First-principles data

Within r²SCAN, Ca2La2NiO8 (space group P21/c) is found to have a cell volume of 333.6 Å³, a number of formula units Z of 2 and a volume per atom of 12.83 Å³. Mo3NbTe8 (space group P-6m2) was studied in rev-vdW-DF2, where its cell volume V equals 307.6 Å³ and its number of atoms in the cell equals 12. Within r²SCAN+D3(BJ), K2S3 (space group Cmc21) is found to have a cell volume (20 atoms) of 525.5 Å³ and a volume per atom of 26.28 Å³. Within r²SCAN+U, NaNpO6As (space group P-1) is found to have a volume of the conventional unit cell of 283.3 Å³ and a number of formula units Z of 2. Within GGA-PBE, HfZrGe2O8 (space group I-4) is found to have a cell volume V of 256.8 Å³ and a number of atoms in the cell of 24. CrWV6 (space group P4/mmm) was studied in r²SCAN, where its conventional cell volume (8 atoms) equals 106.7 Å³. Within r²SCAN+rVV10, HgMgCl2 (space group R-3m) is found to have a conventional cell volume (hexagonal axes) of 329.5 Å³ and a number of formula units Z of 3. Within HSEsol, BiAgFr2Br6 (space group Fm-3m) is found to have a conventional cell volume of 1416 Å³, a number of formula units Z of 4 and a volume per atom of 35.41 Å³. AuSbS2 (space group Pm) was studied in BEEF-vdW, where its unit cell volume (4 atoms) equals 123.4 Å³ and its volume per atom equals 30.85 Å³. Within MACE-MPA-0 (machine-learned potential), SnZnPb3S5 (space group R3m) is found to have a volume of the conventional unit cell (hexagonal axes, 30 atoms) of 760.7 Å³. WCd2C2 (space group Imm2) was studied in PET-OMat-S (machine-learned potential), where its unit cell volume (Z = 2) equals 191.4 Å³ and its volume per atom equals 19.14 Å³. MoHfC2 (space group R3m) was studied in r²SCAN, where its unit cell volume (hexagonal axes, 12 atoms) equals 136.9 Å³. Within BLYP, vacancy-ordered double perovskite PtCs2I6 is found to have a unit cell volume of 1770 Å³, a number of formula units Z of 4 and a volume per atom of 49.17 Å³. Pt3W (space group P4/mmm) was studied in PET-OMAD-S (machine-learned potential), where its unit cell volume (Z = 1) equals 60.36 Å³ and its volume per atom equals 15.09 Å³. Within r²SCAN, AlZn4Ni15 (space group P4/mmm) is found to have a conventional cell volume of 220.2 Å³ and a number of formula units Z of 1. TiSiC2 (space group R3m) was studied in GGA-PBE, where its volume of the conventional unit cell (hexagonal axes, Z = 3) equals 151.2 Å³.